Computed values

| Formula | Symmetry | Theory | Result |
|---|---|---|---|
| monoclinic RbMn2Cr3S8 | Cm | PBEsol | volume of the conventional unit cell 482.9 Å³; number of formula units Z 2 |
| Ruddlesden-Popper Sr2TiO4 | I4/mmm | rigid-ion Morse (force field) | conventional cell volume 193.8 Å³; number of formula units Z 2; volume per atom 13.84 Å³ |
| InSb | - | PET-OMAD-S (machine-learned potential) | unit cell volume (8 atoms) 276.8 Å³ |
| tetragonal Mg6LaSc | P4/mmm | PET-OMat-S (machine-learned potential) | unit cell volume (8 atoms) 196.5 Å³; volume per atom 24.57 Å³ |